Calculated properties

cubic RuNi8S8 (Fm-3m) by r²SCAN+SOC -> orbital moments (spins along a, Ni) 0.004 μB, orbital moments (spins along a, Ru) 0.005 μB